amorphous SiO2–MgO (69 mol% SiO2, 31 mol% MgO) / r²SCAN+rVV10 (remark: a learned potential made the glass) / isochoric specific heat capacity from harmonic phonons at 500 K 1.00 J g⁻¹ K⁻¹ / isochoric specific heat capacity from harmonic phonons at 600 K 1.06 J g⁻¹ K⁻¹